NiZr$_{3}$ (Cmcm)
functional: r2SCAN meta-GGA
unscreened Drude ħω_p: 2.69 eV
lowest unscreened intraband plasma energy over electric-field directions: 2.31 eV
energy of the lowest plasmon mode: 16.04 eV
plasmonic figure of merit −ε′/ε″ at 633 nm: 0.12
fraction of incident sunlight absorbed by an opaque specimen: 37 %
daylight transmittance of a 10 nm film: 18 %